DFT results

When Li4Y3BiSe8 in R-3m is calculated with HSE06, the computed band gap with spin-orbit coupling is 2.13 eV.

When HfRhSn in P-62c is calculated with r2SCAN, the computed band gap with spin-orbit coupling is 0.00 eV.

When cubic Ca12Pd6Sn in No. 204 is calculated with r2SCAN, the computed band gap with spin-orbit coupling is 0.00 eV.

We ran r2SCAN on orthorhombic WCoRh2 in No. 38 and found that its computed band gap with spin-orbit coupling is 0.00 eV.